| crystal | symmetry | case | theory | result | measured |
|---|---|---|---|---|---|
| tetragonal Ba2Cu2CmNbO8 | P4/mmm, No. 123 | - | HSE06 | calculated Eg 1.98 eV | - |
| P42/n Zr3Ge(100) on P6/mmm SrPd5(10-10) | - | - | r2SCAN+rVV10 | interface separation energy 4.55 J m-2; shortest nearest-neighbour distance across the interface 2.43 Å; work function difference (Zr3Ge minus SrPd5) -1.92 eV | - |
| tetragonal La2Au3ZnSi4 | P-4m2, No. 115 | - | r²SCAN | density of states at the Fermi energy 0.21 per eV per atom | - |
| monoclinic SrGeRuO5 | C2/c, No. 15 | at 300 K | r²SCAN | percentage ratio of third-order to harmonic forces under classical thermal sampling 16; percent of heat-carrying phonon scattering due to four-phonon processes 8; coherence contribution to lattice thermal conductivity in percent 7 | - |
| triclinic AuSeO3 | P-1, No. 2 | - | r2SCAN+rVV10 shifted to the HSE06 gap | static index of refraction (electronic only) 2.21; optical dielectric constant 4.90; index of refraction at 589 nm 2.37; birefringence Δn at long wavelengths 0.350; Δn at 589 nm 0.538; direct absorption onset at α = 1 μm⁻¹ 2.47 eV | - |
| Cs2IrCl6 | Fm-3m | (111) surface, ending in Cs over 3 Cl, from the bulk band edges | r2SCAN+rVV10 | surface electron affinity χ 5.71 eV | - |
| tetragonal AgAlSnSe4 | I-4, No. 82 | - | GW (G₀W₀@r2SCAN) | calculated minimum direct energy gap 2.34 eV; Z(VBM) 0.76; Z_CBM 0.79; calculated SOC-corrected band gap 2.25 eV; calculated SOC-corrected minimum direct gap 2.25 eV | AgAlSnSe4 (tetragonal): band gap = 1.85 eV |
| Ba2TiO4 | P21/c | - | r²SCAN | magnetic moment 0.00 μB per atom | - |
| Ga2SeS | P-3m1 | (0001) surface, ending in S over Ga, from the bulk band edges | HSE06 | surface electron affinity χ 3.79 eV | - |
| InP/In0.5Al0.5As on InP(001) | - | - | HSE06+SOC | ΔEc (In0.5Al0.5As relative to InP) 0.221 eV; ΔEv (InP relative to In0.5Al0.5As) -0.176 eV; calculated energy gap of InP 1.38 eV; calculated energy gap of In0.5Al0.5As 1.43 eV | - |
| monoclinic ordered In0.1Ga0.1Al0.8As0.4P0.6 | Pm, No. 6 | +0.75% biaxial strain in the (001) plane | PBEsol | hole effective mass mh* harmonically averaged over directions 0.267 m_0; ΔE vs. the undeformed cell 1.269 meV atom⁻¹; mean in-plane normal stress in the tension-positive convention 1.258 GPa | - |
| orthorhombic Hf6Fe5Zn | Immm, No. 71 | - | r²SCAN | Vzz at the Zn nucleus -0.66 ×10²¹ V/m²; electric field gradient asymmetry η at the zinc nucleus 0.43; magnitude of CQ(Zn) 1.93 MHz; highest-frequency Zn NQR line 0.561 MHz | - |
| triclinic C20H25NO5 | P1, No. 1 | - | r²SCAN | non-SOC r2SCAN band gap 3.97 eV | - |
| tetragonal Ir2CoPt (110) surface | P4mm, No. 99 | 5.7 Å film | PBEsol+DMFT | long-time d-shell moment in the paramagnet (maximum over sites) 0.974 Bohr magnetons; maximum equal-time d-shell moment 1.711 Bohr magnetons; quasiparticle mass renormalization 1.679 | - |
| tetragonal CuSiP2 | I-42d, No. 122 | - | r²SCAN | theoretical density 3.597 g/cm3; average nearest-neighbor distance 2.256 Å; cell length a 5.260 Å; lattice constant c 10.25 Å; average of the 4 shortest interatomic distances from the Cu site 2.255 Å | - |
| triclinic ScNbSe4 | P1, No. 1 | - | r2SCAN+rVV10 | theoretical density 5.16 g/cm3; ΔE vs. competing phases 55 meV atom⁻¹; energy of cohesion 4.92 eV/atom; density of states at the Fermi level 0.14 per eV per atom | - |
| hexagonal La3N2Cl | P6_3/mmc, No. 194 | - | r²SCAN | absorptive part of the interband relative permittivity at 3 eV 2.0; absorptive part of the interband relative permittivity at 5 eV 6.3 | - |
| Sr5Al2Sb6 | Pnma | Sn on Sb's site, site 4c at 0.5 0.25 0.91 | r2SCAN+rVV10 with HSE06 band edges | emission FWHM at room temperature for electron capture in charge state 0 0.23 eV | - |
| monoclinic C5H4MgN2O5 | P2_1, No. 4 | - | r2SCAN+rVV10 and r2SCAN | Raman shift of the strongest line 3284 cm^-1; integrated intensity of the strongest Raman line as a percentage of the total 8; scattering efficiency of the strongest Raman line 66 ×10⁻⁹ per cm per sr; combined scattering efficiency of all Raman-active modes 850 ×10⁻⁹ per cm per sr; directionally averaged high-frequency permittivity 2.71 | - |
| orthorhombic LaNiAg | Cmcm, No. 63 | - | r²SCAN | 5d orbital population per La atom (occupied states) 2.4; band center ε_5d − EF of occupied La states -2.25 eV; 4f orbital population per La atom (occupied states) 0.2; band center ε_4f − EF of occupied La states -1.81 eV; 3d orbital population per Ni atom (occupied states) 8.9; band center ε_3d − EF of occupied Ni states -1.86 eV | - |
| monoclinic Hf3C2O | C2/m, No. 12 | - | MACE-MPA-0 (machine-learned potential) | cell volume per atom 12.3 A^3/atom | - |
| Ti2Ga5 | P4/mbm | (100) surface, 9.0 Å film | v2-sregTM | vacuum work function 3.95 eV | - |
| tetragonal Y2AgAu2 | P4/mbm, No. 127 | - | r²SCAN | density of states at the Fermi energy 0.70 per eV per atom | - |
| monoclinic Pd8InGa2 | C2/m, No. 12 | - | r²SCAN | Vzz at the In nucleus -7.78 ×10²¹ V/m²; electric field gradient asymmetry η at the indium nucleus 0.21; magnitude of CQ(In) 145 MHz; highest-frequency In NQR line 24.1 MHz; Vzz at the Ga nucleus 3.89 ×10²¹ V/m²; electric field gradient asymmetry η at the gallium nucleus 0.73 | - |